First-principles data

crystal, symmetry, case, theory, result
BaVO3, "Pm-3m, No. 221", "(110) face, a half-occupied layer of O termination above BaVO", DFT (r2SCAN), directionally averaged tensile surface stress -0.8 N/m
BaSrZn2O2Te2, "P3m1, No. 156", -, DFT (r2SCAN), average volume per atom 24.7 A^3/atom
NpH3, "P-3m1, No. 164", "biaxial ε_∥ = +1.2%, (0001) plane", DFT (r2SCAN), DOS near E_F (about ±0.4 eV) 0.483 states/eV per atom; strain energy per atom 2.091 meV/atom; mean in-plane normal stress in the tension-positive convention 2.424 GPa
Y2In3Al3, "Pmmm, No. 47", -, DFT (r2SCAN), elastic constant C11 129 GPa; elastic constant C12 39.6 GPa; elastic constant C13 36.5 GPa; elastic constant C22 129 GPa; elastic constant C23 37.3 GPa; elastic constant C33 129 GPa
K2PdBr4Cl2, "C2/m, No. 12", -, r²SCAN+rVV10 shifted to the HSE06 gap, refractive index extrapolated to infinite wavelength 2.28; electronic contribution to the dielectric constant 5.20; n(589 nm) 2.92; optical anisotropy Δn in the long-wavelength limit 0.224; Δn(589 nm) 0.638; direct-transition absorption onset at α = 1 × 10⁴ cm⁻¹ 2.03 eV
infinite-layer CaCuO2, -, -, DFT (r2SCAN), thermal expansion coefficient along the a axis at room temperature 8.1 ppm/K; α_b (300 K) 8.1 ppm/K; linear thermal expansion coefficient along the c axis at room temperature 25.0 ppm/K
HgCd3Te4, P-4m2, "In on Cd's site, site 2f at 0.5 0.5 0.25", hybrid DFT (HSE06), trap level E_t − E_v (+/0) 1.11 eV; trap depth E_c − E_t (+/0) 0.00 eV
AgSe, "Pa-3, No. 205", "temperature: 300, bands: hse06, carriers: holes, doping: 19", phonons at Γ and the response to a field (r²SCAN), static permittivity entered in the AMSET transport calculation 10.5; effective polar optical phonon energy 12 meV